compound; symmetry; system; functional; result
α-TeO2; P41212; neutral Te vacancy, Te-rich; r²SCAN; "ΔEf without atomic relaxation 9.50 eV; ΔM_tot 2 Bohr magnetons"
Sr2TaO3N; Cmcm, no. 63; neutral nitrogen-site vacancy (V_{N}), N-rich growth conditions; r²SCAN; ΔEf without atomic relaxation 4.20 eV
Ti3Cu4; I4/mmm, no. 139; neutral copper-site vacancy (V_{Cu}), Wyckoff position 4e at (0, 0, 0.43), Cu-rich limit; r²SCAN; "ΔEf without atomic relaxation 1.54 eV; ΔM_tot 0.3 Bohr magnetons"
Zr4C2BiP; P-6m2; neutral P vacancy, P-rich; r²SCAN; "ΔEf without atomic relaxation 3.03 eV; ΔM_tot 0.0 Bohr magnetons"
Sc4BiSb3; I4/mmm; neutral Sc vacancy, site 4c at 0 0.5 0, Sc-rich; r2SCAN+rVV10; "ΔEf without atomic relaxation 3.90 eV; ΔM_tot 0.0 Bohr magnetons"
CsCl-type IrGa; -; neutral gallium-site vacancy (V_{Ga}), Ga-rich growth conditions; r²SCAN; "ΔEf without atomic relaxation 0.43 eV; ΔM_tot 0.0 Bohr magnetons"
Sr3Pt2In2; Pbcm, no. 57; neutral strontium-site vacancy (V_{Sr}), Wyckoff position 8e at (0.35, 0.6, 0.09), Sr-rich limit; r²SCAN; "ΔEf without atomic relaxation 2.60 eV; ΔM_tot 0.0 Bohr magnetons"
Ni3S4; Fd-3m; neutral Ni vacancy, site 8a at 0.12 0.12 0.12, Ni-rich; r²SCAN; "ΔEf without atomic relaxation 1.62 eV; ΔM_tot -0.2 Bohr magnetons"
CaMgZnF6; P-31c, no. 163; neutral calcium-site vacancy (V_{Ca}), Ca-rich growth conditions; r²SCAN; "ΔEf without atomic relaxation 15.26 eV; ΔM_tot 2 Bohr magnetons"
NbPdSi; Pnma, no. 62; neutral palladium-site vacancy (V_{Pd}), Pd-rich growth conditions; r²SCAN; "ΔEf without atomic relaxation 2.39 eV; ΔM_tot 0.0 Bohr magnetons"
Sr2DyNbO6; P21/c; neutral Dy vacancy, Dy-rich; r²SCAN; "ΔEf without atomic relaxation 15.61 eV; change in total magnetic moment excluding 4f moments 1 Bohr magnetons"
NiAs-type ScTe; P6_3/mmc, no. 194; neutral scandium-site vacancy (V_{Sc}), Sc-rich growth conditions; r2SCAN+rVV10; "ΔEf without atomic relaxation 0.51 eV; ΔM_tot 0.0 Bohr magnetons"